Calculated properties

TaMn<sub>2</sub>Pd<sub>8</sub> (space group C2/m)
functional: DFT (r2SCAN)
n(Ta 5d) per atom summed over filled states: 3.6
tantalum 5d band centre (filled states only, Fermi level at zero): -3.36 eV
n(Mn 3d) per atom summed over filled states: 5.4
manganese 3d band centre (filled states only, Fermi level at zero): -3.28 eV
n(Pd 4d) per atom summed over filled states: 9.3
palladium 4d band centre (filled states only, Fermi level at zero): -3.11 eV

EuNi<sub>2</sub>B<sub>2</sub>C (space group I4/mmm)
functional: DFT (r2SCAN)
n(B 2p) per atom summed over filled states: 2.5
boron 2p band centre (filled states only, Fermi level at zero): -4.56 eV
n(C 2p) per atom summed over filled states: 3.2
carbon 2p band centre (filled states only, Fermi level at zero): -4.53 eV

Ti6CTe (space group R-3m)
functional: DFT (r2SCAN)
n(Ti 3d) per atom summed over filled states: 3.0
titanium 3d band centre (filled states only, Fermi level at zero): -1.67 eV
n(C 2p) per atom summed over filled states: 3.4
carbon 2p band centre (filled states only, Fermi level at zero): -3.96 eV
n(Te 5s) per atom summed over filled states: 1.6
tellurium 5s band centre (filled states only, Fermi level at zero): -13.42 eV

Pt<sub>6</sub>Zn<sub>5</sub>In (space group Immm)
functional: DFT (r2SCAN)
n(In 5p) per atom summed over filled states: 2.6
indium 5p band centre (filled states only, Fermi level at zero): -4.70 eV